Calculated properties

RhCu4Al5 (P4/mmm) | r²SCAN | volume of the conventional unit cell 130.2 Å³ | number of formula units Z 1
Sn2Ir (Fm-3m) | PET-MAD-S 1.6 (machine-learned potential) | volume of the conventional unit cell (12 atoms) 258.8 Å³ | volume per atom 21.57 Å³
K3P7S19 (P1) | r²SCAN | volume of the conventional unit cell 739.8 Å³ | number of atoms in the cell 29
MgGeTe2 (R-3m) | GGA-PBEsol | volume of the conventional unit cell (hexagonal axes, Z = 3) 312.4 Å³ | volume per atom 26.03 Å³
Cu3Mo (Fm-3m) | GGA-PBEsol | volume of the conventional unit cell (16 atoms) 200.1 Å³
Al2Hf5C3 (R-3m) | SevenNet-l3i5 (machine-learned potential) | volume of the conventional unit cell (hexagonal axes, 30 atoms) 480.3 Å³
2H-WSe2 | r2SCAN+rVV10 | volume of the conventional unit cell (6 atoms) 124.0 Å³ | volume per atom 20.67 Å³
LiMoBr6 (C2/m) | r2SCAN+U+rVV10 | volume of the conventional unit cell 440.8 Å³ | number of formula units Z 2